Simulation summary

According to DFT (r2SCAN), L10 HgPd has a palladium electric field gradient (V_zz) of 3.05 ×10²¹ V/m², an EFG asymmetry parameter η at the Pd site of 0.00, a Pd quadrupolar coupling constant C_Q (absolute value) of 48.7 MHz and a Pd NQR frequency ν_NQR (highest line) of 14.6 MHz. At the DFT (r2SCAN) level, InPdTi2 (P4/mmm) shows an ω_p of 4.21 eV, an rms band velocity at the Fermi level of 4.23 ×10⁵ m/s, a ρλ of 12.6 ×10⁻¹⁶ Ω m², a ħω_p,min of 3.63 eV, a maximum plasma frequency of 4.47 eV and a product of resistivity and electron mean free path along the most favourable axis of 10.9 ×10⁻¹⁶ Ω m².